With r²SCAN+rVV10, we obtain for Ba2YS3 (C2/m) (at 300 K) (remark: metallic, and in good metals electrons carry most of the heat; the lattice part leaves out scattering by electrons, so may be too high) a phonon thermal conductivity in the a direction inside one 100 nm grain of 3.6 W/(m K), a lattice thermal conductivity along the b axis within a single 100 nm grain of 3.3 W/(m K) and a grain-interior phonon thermal conductivity parallel to c at 100 nm grain size of 3.3 W/(m K). Calculations on tetragonal BIrRh$_2$Zr (P4/mmm) with r2SCAN meta-GGA yield a number of 2p electrons per boron atom in filled states of 2.5 and an occupied B 2p band center relative to the Fermi level of -5.65 eV. With r2SCAN meta-GGA, we obtain for K2Cu3(SeO3)4 (P-1) a K/μ of 1.64, a longitudinal sound velocity v$_L$ of 3.49 km s⁻¹, a transverse wave speed c$_T$ of 2.03 km s⁻¹, an average sound velocity of 2.25 km s⁻¹, a Debye temperature T$_D$ of 273 K and a minimum lattice thermal conductivity κ$_{min}$ of 0.70 W/(m K). With HSE06 hybrid DFT, we obtain for Cs2CrVS4 (Fddd) a theoretical E$_g$^dir of 1.26 eV. With r²SCAN+rVV10, we obtain for cubic CuAu$_3$ (100) on a rhombohedral InSe (0001) substrate a closest atomic contact across the interface of 2.55 angstrom and a dipole potential step across the interface of 0.54 eV. Calculations on electrons in Rb2(N3)I (P4/mbm) with HSE06 + SOC yield a 600 K Seebeck coefficient when doped to 1e+18 carriers per cubic centimeter of -578 uV/K, a 600 K Seebeck coefficient when doped to 1e+19 carriers per cubic centimeter of -380 uV/K, a 600 K Seebeck coefficient when doped to 1e+20 carriers per cubic centimeter of -190 uV/K and a 600 K Seebeck coefficient when doped to 1e+21 carriers per cubic centimeter of -54 uV/K. Calculations on triclinic Li$_2$NiO$_8$W$_2$ (P$\bar{1}$) with r²SCAN+U yield an average Bader charge of Li of 0.91 e, an average Bader charge of Ni of 1.42 e, an average Bader charge of W of 3.15 e and an average Bader charge of O of -1.19 e. Calculations on SrZn(CO3)2 (R-3) with r²SCAN+rVV10 yield a bulk modulus K of 100 GPa. With MACE-MPA-0 (machine-learned potential), we obtain for monoclinic CaSc$_2$Zn$_9$ (C2/m) an atomic volume of 17.1 Å³ per atom. Calculations on MgB2GeN4 (I-42m) with r2SCAN meta-GGA yield a G$_H$ of 152.9 GPa, a Hill Young's modulus E$_H$ of 381.6 GPa, an elastic stiffness coefficient c$_{11}$ of 371.0 GPa, an elastic stiffness coefficient c$_{12}$ of 185.8 GPa and an elastic stiffness coefficient c$_{13}$ of 172.6 GPa. With DFT (PBEsol), we obtain for DyNbB4 (P6/mmm) an atomic volume of 10.2 Å³ per atom. Calculations on trigonal Ba$_3$P$_2$S$_8$ (barium tetrathiophosphate) (P$\bar{3}$m1) with r²SCAN+rVV10 yield a number of 5p electrons per barium atom in filled states of 6.0, a centroid of the occupied Ba 5p PDOS (E$_{VBM}$ = 0) of -12.24 eV, a number of 3p electrons per phosphorus atom in filled states of 2.8, a number of 3p electrons per sulfur atom in filled states of 4.9 and a centroid of the occupied S 3p PDOS (E$_{VBM}$ = 0) of -2.17 eV.